* Sc4Ga3Al (Pmm2): r²SCAN unscreened plasma frequency 3.15 eV, Fermi-surface rms average of v<sub>F</sub> 3.37 ×10⁵ m/s, electrical resistivity times electron MFP 17.9 ×10⁻¹⁶ Ω m², lowest plasma frequency ω<sub>p</sub> 2.43 eV, maximum plasma frequency 3.47 eV, resistivity scaling figure of merit ρλ for the best axis 14.3 ×10⁻¹⁶ Ω m²
* Sr6Al2Bi (Immm): r²SCAN unscreened plasma frequency 1.31 eV, Fermi-surface rms average of v<sub>F</sub> 2.36 ×10⁵ m/s, electrical resistivity times electron MFP 74.9 ×10⁻¹⁶ Ω m², lowest plasma frequency ω<sub>p</sub> 1.09 eV, maximum plasma frequency 1.58 eV, resistivity scaling figure of merit ρλ for the best axis 56.5 ×10⁻¹⁶ Ω m²